Hf2 S3 Se3 Ti1 in P3m1, trigonal was studied in r2SCAN+D3(BJ), where its wavenumber of the lowest-lying optical phonon at the Brillouin zone centre (negative if imaginary) equals 19.04 cm-1.

Li2SnO3 in Cmc21 was studied in SevenNet-0+D3(BJ) (machine-learned potential), where its wavenumber of the lowest-lying optical phonon at the Brillouin zone centre (negative if imaginary) equals 94.59 cm-1.